DFT results

Gd₂IrAu₃Ga₄ [#99] | r2SCAN | magnetic moment 0.00 μB/formula unit
Bi₂Sb₂Te₃Se₃ [#160] | r2SCAN+D4 | magnetic moment 0.00 μB/formula unit
La₂Cu₂I [#166] | PBE | magnetic moment 0.00 μB/formula unit
Zr₇Ta₈CrC₁₆ [#2] | r2SCAN | magnetic moment 0.00 μB/formula unit
Ni₂CuAl [#164] | r2SCAN (remark: the magnetic order is undecided) | magnetic moment 0.3 μB/formula unit
KPdNb₃O₉ [#30] | r2SCAN | magnetic moment 0.00 μB/formula unit
Tl₂GeMoF₆ [#225] | r2SCAN+U | magnetic moment 0.00 μB/formula unit
Lu₂ZrWO₈ [#121] | r2SCAN | magnetic moment 0.00 μB/formula unit
InSn₂BrCl₄ [#140] | r2SCAN | magnetic moment 0.00 μB/formula unit
YZnAlSi [#25] | r2SCAN | magnetic moment 0.00 μB/formula unit
Fe₂PtNi [#47] | PBE | magnetic moment 6.63 μB/formula unit
Sn₂SeS [#31] | r2SCAN+rVV10 | magnetic moment 0.00 μB/formula unit
AgIn31S32 [Cm] | r2SCAN | magnetic moment 0.00 μB/formula unit
Mo2InGaO8 [Imm2] | r2SCAN (remark: another spin order may be lower) | magnetic moment 2.00 μB/formula unit
MnPd₉ [#83] | r2SCAN | magnetic moment 7.18 μB/formula unit
CuCr2O4 [I41/amd] | r2SCANh | magnetic moment 0.00 μB/formula unit